Computed values

C8H10FNO4 (C2) by r2SCAN+rVV10 → cell volume 814.1 Å³, number of formula units Z 4
RhNi₄La (Cmmm, orthorhombic) by r2SCAN → volume of the conventional unit cell (12 atoms) 176.2 Å³
Al₂Mg₅Sr (Immm, orthorhombic) by r2SCAN → unit cell volume (16 atoms) 403.0 Å³
PdZn₇Y₁₆S₃₂ (P4̄3m, cubic) by r2SCANh → volume of the unit cell (56 atoms) 1324 Å³, volume per atom 23.65 Å³